Calculated properties

Task: estimate the r²SCAN+U result for Li$_{5}$Mn$_{3}$Cr$_{2}$O$_{10}$ (P$\bar{1}$).
Answer: zz component of the Cr electric-field-gradient tensor in its principal axis system 1.48 ×10²¹ V/m², (V$_{xx}$ − V$_{yy}$)/V$_{zz}$ at the Cr site 0.60, magnitude of the Cr quadrupole coupling constant 5.38 MHz and highest NQR transition frequency for Cr 2.85 MHz

Task: estimate the r2SCAN meta-GGA result for In$_{3}$GaN$_{4}$ (Cm).
Answer: zz component of the Ga electric-field-gradient tensor in its principal axis system -2.62 ×10²¹ V/m², (V$_{xx}$ − V$_{yy}$)/V$_{zz}$ at the Ga site 0.29, magnitude of the Ga quadrupole coupling constant 10.8 MHz and highest NQR transition frequency for Ga 5.49 MHz

Task: estimate the r2SCAN meta-GGA result for SrCrTeO6 (P312).
Answer: zz component of the Sr electric-field-gradient tensor in its principal axis system -5.10 ×10²¹ V/m², (V$_{xx}$ − V$_{yy}$)/V$_{zz}$ at the Sr site 0.65, magnitude of the Sr quadrupole coupling constant 37.6 MHz, highest NQR transition frequency for Sr 6.05 MHz, zz component of the Cr electric-field-gradient tensor in its principal axis system -8.47 ×10²¹ V/m² and (V$_{xx}$ − V$_{yy}$)/V$_{zz}$ at the Cr site 0.09

Q: What does r2SCAN meta-GGA give for CaLa2Pt2 (P4/mbm)?
A: The zz component of the Ca electric-field-gradient tensor in its principal axis system is 2.18 ×10²¹ V/m², the (V$_{xx}$ − V$_{yy}$)/V$_{zz}$ at the Ca site is 0.00, the magnitude of the Ca quadrupole coupling constant is 2.15 MHz, the highest NQR transition frequency for Ca is 0.461 MHz, the zz component of the La electric-field-gradient tensor in its principal axis system is 6.48 ×10²¹ V/m² and the (V$_{xx}$ − V$_{yy}$)/V$_{zz}$ at the La site is 0.79.

Task: estimate the r2SCAN meta-GGA result for Y3NiAl3Sn2 (P-62m).
Answer: zz component of the Al electric-field-gradient tensor in its principal axis system -1.70 ×10²¹ V/m², (V$_{xx}$ − V$_{yy}$)/V$_{zz}$ at the Al site 0.69, magnitude of the Al quadrupole coupling constant 6.03 MHz, highest NQR transition frequency for Al 1.68 MHz, zz component of the Sn electric-field-gradient tensor in its principal axis system -15.8 ×10²¹ V/m² and (V$_{xx}$ − V$_{yy}$)/V$_{zz}$ at the Sn site 0.00

Q: What does r2SCAN meta-GGA give for Ag$_{3}$Au$_{6}$Ga (P2$_{1}$/m)?
A: The zz component of the Ga electric-field-gradient tensor in its principal axis system is -4.59 ×10²¹ V/m², the (V$_{xx}$ − V$_{yy}$)/V$_{zz}$ at the Ga site is 0.54, the magnitude of the Ga quadrupole coupling constant is 19.0 MHz and the highest NQR transition frequency for Ga is 9.93 MHz.

Task: estimate the r2SCAN meta-GGA result for Sr$_{4}$N$_{2}$IF (R$\bar{3}$m).
Answer: zz component of the N electric-field-gradient tensor in its principal axis system 1.17 ×10²¹ V/m², (V$_{xx}$ − V$_{yy}$)/V$_{zz}$ at the N site 0.00, magnitude of the N quadrupole coupling constant 0.576 MHz, highest NQR transition frequency for N 0.432 MHz, zz component of the I electric-field-gradient tensor in its principal axis system 22.2 ×10²¹ V/m² and (V$_{xx}$ − V$_{yy}$)/V$_{zz}$ at the I site 0.00

Task: estimate the r²SCAN+rVV10 result for K2TcI2Cl4 (C2/m).
Answer: zz component of the Cl electric-field-gradient tensor in its principal axis system 14.0 ×10²¹ V/m², (V$_{xx}$ − V$_{yy}$)/V$_{zz}$ at the Cl site 0.02, magnitude of the Cl quadrupole coupling constant 27.7 MHz and highest NQR transition frequency for Cl 13.8 MHz